Calculated properties

Calculations on ZnPbSSe (space group P$\bar{6}$m2) with optB88-vdW yield a volume of the unit cell of 245.1 Å³, a number of formula units Z of 2 and a volume per atom of 30.64 Å³.
With r2SCAN, we obtain for PdV4S8 (space group I-4m2) a volume of the unit cell of 459.7 Å³ and a number of formula units Z of 2.
With r2SCAN, we obtain for MgAg$_2$SiTeS$_3$ (space group Cm) a volume of the unit cell of 378.6 Å³ and a number of atoms in the cell of 16.
With r2SCAN+D4, we obtain for In2Al3N5 (space group I-4m2) a volume of the unit cell of 244.2 Å³ and a number of atoms in the cell of 20.
Calculations on TiInB (space group Cmmm) with r2SCAN yield a volume of the unit cell of 185.4 Å³ and a number of atoms in the cell of 12.
With PBEsol, we obtain for SiGe (space group Pmm2) a volume of the unit cell of 170.2 Å³ and a number of formula units Z of 4.
With SevenNet-l3i5 (machine-learned potential), we obtain for PdPtFe$_2$ (space group P4/mmm) a volume of the unit cell of 55.81 Å³ and a number of atoms in the cell of 4.
With r2SCAN+U, we obtain for YMo$_3$B$_4$O$_{12}$ (space group R32) a volume of the unit cell (hexagonal axes, Z = 3) of 660.0 Å³.
Calculations on InP$_4$O$_{11}$ (space group P$\bar{1}$) with r2SCAN+rVV10 yield a volume of the unit cell of 826.2 Å³ and a number of formula units Z of 4.
With rigid-ion Morse (force field), we obtain for Ge$_2$SnSiO$_8$ (space group Pmmm) a volume of the unit cell of 116.9 Å³ and a number of atoms in the cell of 12.
With PBEsol+U, we obtain for t-HfO$_2$ a volume of the unit cell (Z = 2) of 65.38 Å³.
With EAM (force field), we obtain for AgNi (space group P4/mmm) a volume of the unit cell of 29.09 Å³, a number of atoms in the cell of 2 and a volume per atom of 14.54 Å³.
Calculations on Zn$_4$Pt$_3$MgCa$_2$ (space group P$\bar{4}$m2) with r2SCAN yield a volume of the unit cell (10 atoms) of 187.7 Å³.
Calculations on ScO$_2$H (space group Cmc2$_1$) with HSE06+D3 yield a volume of the unit cell of 164.5 Å³, a number of formula units Z of 4 and a volume per atom of 10.28 Å³.
Calculations on SnSi$_5$ (space group P2$_1$/m) with r2SCAN yield a volume of the unit cell (12 atoms) of 266.6 Å³.
Calculations on C15 Cr$_2$Nb (space group Fd$\bar{3}$m) with rev-vdW-DF2 yield a volume of the unit cell (24 atoms) of 329.3 Å³ and a volume per atom of 13.72 Å³.
Calculations on In3AlP2N2 (space group Amm2) with PET-OMat-S+D3(BJ) (machine-learned potential) yield a volume of the unit cell of 299.6 Å³ and a number of atoms in the cell of 16.
With r2SCAN, we obtain for C15 Ir$_2$Np a volume of the unit cell of 433.7 Å³ and a number of formula units Z of 8.
Calculations on GeSiO$_4$ (space group I$\bar{4}$) with PBE yield a volume of the unit cell (12 atoms) of 191.2 Å³ and a volume per atom of 15.94 Å³.
Calculations on AlCuSe$_2$ (space group P4$_2$/m) with rVV10 yield a volume of the unit cell (Z = 2) of 209.0 Å³.
Calculations on CsZnInP2 (space group C2/m) with HSE06 yield a volume of the unit cell of 573.0 Å³ and a number of atoms in the cell of 20.
Calculations on CdLiCsF$_6$ (space group P312) with r2SCAN+D3(BJ)-ATM yield a volume of the unit cell (Z = 1) of 161.4 Å³ and a volume per atom of 17.94 Å³.
With r2SCAN, we obtain for ThBeSi3 (space group I4mm) a volume of the unit cell of 167.0 Å³, a number of formula units Z of 2 and a volume per atom of 16.70 Å³.
With r2SCAN+U, we obtain for MgCrVP$_2$O$_8$F$_2$ (space group P1) a volume of the unit cell of 173.7 Å³, a number of formula units Z of 1 and a volume per atom of 11.58 Å³.